First-principles data

La$_2$PtRh$_4$Sn$_3$ in P$\bar{4}$m2, no. 115 by r²SCAN => energy above the convex hull 98 meV/atom, E$_{coh}$ 5.26 eV/atom, electronic DOS g(E$_F$) 0.59 per eV per atom, bare Sommerfeld coefficient 13.9 mJ/(mol K²), theoretical density 9.74 g/cc, formation energy per atom including spin-orbit coupling -0.742 eV/atom
NiGa2Se4 in P-3m1 by r2SCAN+rVV10 => S$_{vib}$(50 K) 27.3 J/(mol K), S$_{vib}$(100 K) 84.0 J/(mol K), S$_{vib}$(200 K) 177.8 J/(mol K), S$_{vib}$(298 K) 241.5 J/(mol K), S$_{vib}$(600 K) 359.8 J/(mol K), S$_{vib}$(1000 K) 448.0 J/(mol K)